[r2SCAN+U] CrTiSnO6 (space group No. 102): N_V (300 K) = 9.4e+19 cm^-3, E(VB) − E(VB−1) in the spin channel of the valence-band maximum = 0.00 eV, energy separation between the spin-up and spin-down valence-band maxima = 0.24 eV
[r2SCAN] KAmHfZrO6 (space group No. 8): N_V (300 K) = 7.6e+20 cm^-3, E(VB) − E(VB−1) in the spin channel of the valence-band maximum = 0.00 eV, energy separation between the spin-up and spin-down valence-band maxima = 1.30 eV
[r2SCAN+rVV10] Rb4CrSe4 (space group No. 137): N_V (300 K) = 6.2e+19 cm^-3, E(VB) − E(VB−1) in the spin channel of the valence-band maximum = 0.07 eV, energy separation between the spin-up and spin-down valence-band maxima = 0.56 eV
[r2SCAN+U] CsZnVP6O18 (space group P1): N_V (300 K) = 7e+20 cm^-3, E(VB) − E(VB−1) in the spin channel of the valence-band maximum = 0.06 eV, energy separation between the spin-up and spin-down valence-band maxima = 1.18 eV
[r2SCAN+U] VPO4 (space group No. 9): N_V (300 K) = 1.3e+20 cm^-3, E(VB) − E(VB−1) in the spin channel of the valence-band maximum = 0.14 eV, energy separation between the spin-up and spin-down valence-band maxima = 1.53 eV
[r2SCAN+U] K4Co3F12 (space group No. 12): N_V (300 K) = 1.3e+21 cm^-3, E(VB) − E(VB−1) in the spin channel of the valence-band maximum = 0.00 eV, energy separation between the spin-up and spin-down valence-band maxima = 0.87 eV
[r2SCAN+U+rVV10] Na2TlVCl6 (space group No. 1): N_V (300 K) = 9.6e+19 cm^-3, E(VB) − E(VB−1) in the spin channel of the valence-band maximum = 0.10 eV, energy separation between the spin-up and spin-down valence-band maxima = 0.47 eV
[r2SCAN] Na2CuV2O4F6·2H2O (space group No. 14): N_V (300 K) = 7.8e+20 cm^-3, E(VB) − E(VB−1) in the spin channel of the valence-band maximum = 0.00 eV, energy separation between the spin-up and spin-down valence-band maxima = 0.48 eV
[r2SCAN+U] NaCaFeAmO6 (space group No. 216): N_V (300 K) = 6.1e+20 cm^-3, E(VB) − E(VB−1) in the spin channel of the valence-band maximum = 0.02 eV, energy separation between the spin-up and spin-down valence-band maxima = 0.62 eV
[r2SCAN+U] SrNi(SeO4)2 (space group No. 148): N_V (300 K) = 4.1e+20 cm^-3, E(VB) − E(VB−1) in the spin channel of the valence-band maximum = 0.00 eV, energy separation between the spin-up and spin-down valence-band maxima = 0.21 eV
[r2SCAN+rVV10] K2Ce2HfS6 (space group No. 12): N_V (300 K) = 1.2e+21 cm^-3, E(VB) − E(VB−1) in the spin channel of the valence-band maximum = 0.00 eV, energy separation between the spin-up and spin-down valence-band maxima = 2.01 eV
[r2SCAN] SrPu(PO4)2 (space group No. 12): N_V (300 K) = 8.9e+20 cm^-3, E(VB) − E(VB−1) in the spin channel of the valence-band maximum = 0.09 eV, energy separation between the spin-up and spin-down valence-band maxima = 0.44 eV
[r2SCAN] SrMnPuO6 (space group No. 163): N_V (300 K) = 1.3e+21 cm^-3, E(VB) − E(VB−1) in the spin channel of the valence-band maximum = 0.00 eV, energy separation between the spin-up and spin-down valence-band maxima = 0.92 eV
[r2SCAN+rVV10] C4H10Cl4MoO2 (space group No. 9): N_V (300 K) = 1e+21 cm^-3, E(VB) − E(VB−1) in the spin channel of the valence-band maximum = 0.00 eV, energy separation between the spin-up and spin-down valence-band maxima = 1.85 eV
[r2SCAN+rVV10] Al2AmCl8 (space group No. 13): N_V (300 K) = 2.5e+21 cm^-3, E(VB) − E(VB−1) in the spin channel of the valence-band maximum = 0.00 eV